orthorhombic NbB(010)/tetragonal Bi<sub>2</sub>O<sub>2</sub>Se(103) interface; r2SCAN+rVV10 with HSE06 band edges (remark: this method failed a lab check: a barrier's change between two metals on one substrate); electron barrier -0.612 eV; hole barrier 1.56 eV
tetragonal Ir<sub>4</sub>HfY<sub>3</sub> (P4/mmm); DFT-r2SCAN; nearest neighbours (Hf–Ir) 2.79 Å; nearest neighbours (Y–Ir) 2.93 Å